crystal  symmetry  theory  result
YFe2P2  I4/mmm, tetragonal  DFT-r2SCAN  cell volume (Z = 2) 139.1 Å³
Sr3Mg2In  P-3m1, trigonal  DFT-r2SCAN  cell volume (12 atoms) 422.3 Å³
GaSiTe  P-3m1, trigonal  r2SCAN+D4  cell volume V (12 atoms) 321.4 Å³
CsZnGaAs2  Pnma  HSE06+D3  cell volume (20 atoms) 470.4 Å³
LaScIr4  F-43m, cubic  PET-OMat-S (machine-learned potential)  conventional cell volume 437.0 Å³; number of atoms in the cell 24
Cd2ZnTe3  P-3m1, trigonal  SevenNet-0 (machine-learned potential)  cell volume 163.5 Å³; number of formula units Z 1
Sn2GeSiO8  C2, monoclinic  DFT-PBEsol  volume of the unit cell 378.5 Å³; number of formula units Z 2
Ni4SbAs3  P2_1/m, monoclinic  DFT-r2SCAN  unit cell volume 715.2 Å³; number of atoms in the cell 48
Y2In  P6_3/mmc, hexagonal  DFT-r2SCAN  volume of the unit cell (6 atoms) 170.6 Å³
HfZrGe2O8  Pm, monoclinic  DFT-PBE  unit cell volume (12 atoms) 143.0 Å³
Ba2Mg2SeS3  Pmm2, orthorhombic  r2SCAN+D3(BJ)-ATM  cell volume 207.1 Å³; number of formula units Z 1; volume per atom 25.89 Å³
KAgV2O6  C2/c, monoclinic  r2SCAN+U  cell volume V (Z = 4) 653.2 Å³
GaInN2  P-3m1, trigonal  r2SCAN+D3(BJ)  volume of the unit cell 104.0 Å³; number of formula units Z 2; volume per atom 13.00 Å³
MgGeO3 ilmenite  -  DFT-PBE  cell volume (hexagonal axes) 302.8 Å³; number of formula units Z 6
PbVO3  P4/mmm, tetragonal  DFT-r2SCAN  cell volume (5 atoms) 57.62 Å³
NaInSiO4  I-4  SevenNet-l3i5+D3(BJ) (machine-learned potential)  conventional cell volume 213.1 Å³; number of atoms in the cell 14
PmInSnBr6  P-31c, trigonal  r2SCAN+rVV10  cell volume 663.3 Å³; number of atoms in the cell 18
Pb7Si  R3m, rhombohedral  DFT-HSE06  volume of the conventional unit cell (hexagonal axes) 927.5 Å³; number of formula units Z 3
sulvanite-type Cu3TaS4  P-43m  r2SCAN+rVV10  volume of the conventional unit cell 161.7 Å³; number of formula units Z 1
ZrTaCP  P4/mmm, tetragonal  DFT-PBEsol  unit-cell volume (Z = 1) 57.13 Å³
SnTa2O6  C2/c, monoclinic  r2SCAN+rVV10  unit cell volume (Z = 4) 460.8 Å³
Hf2TaNi2Si3  Cm  DFT-PBEsol  unit cell volume 460.7 Å³; number of atoms in the cell 32
Ge6SSe2Te3  C2/m, monoclinic  PET-MAD-S 1.6 (machine-learned potential)  cell volume V 578.5 Å³; number of formula units Z 2
Cd2HgS3  P3m1  Stillinger-Weber (force field)  unit cell volume (6 atoms) 149.6 Å³; volume per atom 24.93 Å³